scandium monosilicide on silicon(110), with interfacial Y | r2SCAN with HSE06 band edges (remark: this method failed its lab check) | Schottky barrier Φn: 0.46 eV | Schottky barrier Φp: 0.66 eV
Mo9Se11 in P63/m | r2SCAN meta-GGA (remark: without LO-TO splitting) | ω_max(Γ): 304 cm-1